Computed values

- TaAu in Pmmn: r²SCAN unit cell volume (4 atoms) 70.22 Å³
- PtNiSi2 in Pmn21: PET-OMat-S (machine-learned potential) volume of the conventional unit cell 110.6 Å³, number of formula units Z 2
- Mg5MnS6 in C2/m: r²SCAN volume of the conventional unit cell (24 atoms) 422.4 Å³
- BaSr2Sn6 in P6/mmm: r²SCAN cell volume V (9 atoms) 307.3 Å³